SiSe2 in Ibam; vdW-DF-cx; unit-cell volume (12 atoms): 335.6 Å³
Zn4Co2Mn in R-3m; r2SCAN; volume of the unit cell (hexagonal axes, Z = 3): 270.3 Å³; volume per atom: 12.87 Å³